Computed values

Compound  Symmetry  Functional  Result
RbPrS2  R-3m  r2SCAN+rVV10  mean Rb on-site force constant 37 N/m; mean Pr on-site force constant 126 N/m; mean S on-site force constant 84 N/m
Na2ZnGeO4  Pc  DFT-r2SCAN  mean Na on-site force constant 66 N/m; mean Zn on-site force constant 184 N/m; mean Ge on-site force constant 587 N/m; mean O on-site force constant 234 N/m
RbLiCrO4  P31c  DFT-r2SCAN  mean Rb on-site force constant 33 N/m; mean Li on-site force constant 74 N/m; mean Cr on-site force constant 1028 N/m; mean O on-site force constant 268 N/m
Ba2Sr2Y2Cu6O13  Fmm2  DFT-r2SCAN  mean Ba on-site force constant 99 N/m; mean Sr on-site force constant 82 N/m; mean Y on-site force constant 175 N/m; mean Cu on-site force constant 245 N/m; mean O on-site force constant 150 N/m